Calculated properties

compound & space group & system & functional & result \\
\hline
Li$_4$Sn$_2$S$_5$O & Cm, No. 8 & - & PBEsol & polycrystalline transverse sound velocity 2.131 km/s; θ$_D$ from the mean sound velocity 264.4 K \\
AgCo$_2$F$_6$ & P-1, No. 2 & - & r2SCAN+U & DOS-weighted average phonon frequency ω$_{av}$ 240 cm⁻¹; Debye temp. (from avg. phonon frequency) 460 K; width of the widest forbidden frequency range between phonon bands 0 cm⁻¹; ZPE 44.6 meV atom⁻¹; constant-volume specific heat capacity at 298 K 0.581 J/(g K) \\
BaCdOS(11-20) slab & P6$_3$mc, No. 186 & 8.3 Å film & r2SCAN+D3(BJ) & surface ionisation energy 4.73 eV \\
ordered CdS$_{0.25}$Se$_{0.75}$ & Cmmm, No. 65 & - & SOGGA & average volume per atom 21.4 Å3/atom \\
Ba2LuSbO6 & Fm-3m & - & r²SCAN & calculated density 7.57 g/cm3; ΔE vs. competing phases -120 meV atom⁻¹; crystal binding energy relative to isolated atoms 5.75 eV/atom \\
InTa(PO$_4$)$_2$(SO$_4$) & Cc, No. 9 & Ta self-interstitial (Ta$_\text{i}$), in the growth that favours it most & r2SCAN with HSE06 band edges & formation energy at the VBM for charge state -1 10.18 eV \\
PrNi$_4$Cd & F-43m, No. 216 & - & r²SCAN & DOS within ~0.4 eV of E$_F$ 1.132 states/eV per atom; spin polarization around the Fermi energy 67.30 %; maximum local spin moment 1.893 μB \\
Y$_2$AuGa & Amm2, No. 38 & - & r²SCAN & principal component of the electric field gradient at the gallium site 4.84 ×10²¹ V/m²; η of the EFG at Ga 0.46; unsigned quadrupole coupling constant (QCC) of Ga 20.0 MHz; highest zero-field quadrupole resonance frequency of the Ga nuclei 10.3 MHz \\